Calculated properties

NbW2Mo4 in C2/m, +0.8% uniaxial strain along [001] by DFT (r2SCAN) -> longest distance from Mo to its first shell of neighbours 2.796 Å, mean transverse strain -0.251 %